Simulation summary

Compound	Symmetry	Case	Theory	Result
ordered Cd0.5Zn0.5Te	P-4m2, no. 115	-	r2SCAN+SOC	Seebeck coefficient α at 600 K without doping -664 μV K⁻¹; Seebeck coefficient α at 900 K without doping -430 μV K⁻¹
nickel diselenide	P-3m1, no. 164	ε_biax = -2.4% in the (0001) plane	HSE06+D3(BJ)	lowest ω_opt(Γ) (< 0 if imaginary) 154.6 cm^-1
Cs2I6O18Sn	R-3, no. 148	-	DFT-r2SCAN	dE_g/dP -77.6 meV/GPa; calculated dE_g/d ln V 1.94 eV; calculated hydrostatic deformation potential of the lowest direct gap (dE/d ln V) -0.34 eV; hydrostatic bulk modulus 25.0 GPa
AgKS2SeZr	P21/m, no. 11	-	DFT-r2SCAN	root-mean-square displacement of K along one axis at 0 K 0.069 Å; root-mean-square displacement of Ag along one axis at 0 K 0.048 Å; root-mean-square displacement of Zr along one axis at 0 K 0.041 Å; root-mean-square displacement of Se along one axis at 0 K 0.045 Å; root-mean-square displacement of S along one axis at 0 K 0.051 Å
Au3Cu2Zn4	Immm, no. 71	-	DFT-r2SCAN	unscreened Drude plasma frequency ħω_p 7.55 eV; lowest bare plasma energy over all polarisations 7.25 eV; localised surface plasmon Q factor (−ε1/ε2) for 633 nm light 2.3; solar absorptance at zero transmittance 20 %; visible transmittance T_vis at a film thickness of 10 nm 39 %; spectral extent of optical hyperbolicity 0.00 eV
CoNi4PtW6	Amm2, no. 38	using the Fe6CoPtNi4 cell parameters	DFT-HSE06	calculated band gap 0.00 eV
InSe2Ta (10-10) surface	P-6m2, no. 187	top layer Ta, then InSe2	DFT-r2SCAN	work function φ 4.46 eV
BiGaHf2Pd2	I-42d, no. 122	-	DFT-r2SCAN	electronic contribution to the dielectric constant 19.7; lattice contribution to the static dielectric constant 4.24; refractive index 4.44; refractive index anisotropy (Δn) 0.023; sub-gap reflectivity R 0.400; electronic dipole polarizability 25.6 Å³ per formula unit
YSc2Zr	C2/m	-	DFT-r2SCAN	maximum integrated spin magnetization within an atomic sphere 0.19 Bohr magnetons
Ga6LaPt4	P-6m2, no. 187	Cu at the Pt position (8-fold site), substitution level 1/12	DFT-HSE06	DOS near EF (about ±0.4 eV) 0.296 states/eV per atom
zircon-type erbium orthovanadate (110) surface	-	top layer 2 O, then ErV	DFT-r2SCAN	surface formation energy 0.96 J m-2
Cr2MnSe6	C2/m, no. 12	-	r2SCAN+rVV10	Mn 3d partial density of states at the Fermi level per eV per Mn atom 0.11; Cr 3d partial density of states at the Fermi level per eV per Cr atom 0.43; Se 4p partial density of states at the Fermi level per eV per Se atom 0.39
C5H2N4	Pca21	-	r2SCAN+rVV10	calculated band gap 2.62 eV
NiO5Te2	Pbcn, no. 60	temperature: 300	Boltzmann equation in PET-OMat, on a structure that the potential relaxed and DFT didn't	coherence (tunnelling) conductivity normalised to total κL at 300 K (BTE, MLIP force constants) 15.77 %; MLIP-BTE ratio of four-phonon to total scattering for heat-conducting modes at T = 300 K 6.5 %; cutoff MFP giving half of the total lattice thermal conductivity at 300 K by the BTE with a machine-learned force field 27.1 nm; lattice thermal conductivity along the a axis at 300 K from the Boltzmann transport equation with a machine learning interatomic potential 2.62 W/m·K; κ_lat along the b axis at 300 K from the phonon Boltzmann equation with a machine-learned potential 2.14 W/m·K; lattice thermal conductivity along the c axis at 300 K (BTE, MLIP) 2.08 W/m·K
AuPtRhY	Pmmm, no. 47	-	DFT-r2SCAN	electric field gradient Vzz at Y 0.89 ×10²¹ V/m²; electric field gradient Vzz at Rh -4.20 ×10²¹ V/m²; quadrupole asymmetry parameter for rhodium 0.30
Mo2RuTi2	I4/mmm, no. 139	-	PET-MAD-S 1.6 (machine-learned potential)	cell volume per atom 15.4 A^3/atom